Compound & Symmetry & Theory & Result \\
\hline
SrMgRhCu & #160 & r2SCAN & ρ × λ (worst axis) 27.6 ×10⁻¹⁶ Ω m² \\
Co2Ni & #71 & r2SCAN & ρ × λ (worst axis) 7.18 ×10⁻¹⁶ Ω m²; charge-current spin polarization Pj 51 % \\
HfRh6Al5 & #65 & r2SCAN & ρ × λ (worst axis) 32.8 ×10⁻¹⁶ Ω m² \\
Nb6Ni7 & #166 & r2SCAN & ρ × λ (worst axis) 23.7 ×10⁻¹⁶ Ω m² \\
CrRh4 & #87 & r2SCAN & ρ × λ (worst axis) 6.52 ×10⁻¹⁶ Ω m²; charge-current spin polarization Pj 68 % \\
HfZrTiNiPd3As4 & #6 & r2SCAN & ρ × λ (worst axis) 227 ×10⁻¹⁶ Ω m² \\
TiNbRu & #63 & r2SCAN & ρ × λ (worst axis) 24.5 ×10⁻¹⁶ Ω m² \\
Fe2NiGaN & #123 & r2SCAN & ρ × λ (worst axis) 48.4 ×10⁻¹⁶ Ω m² \\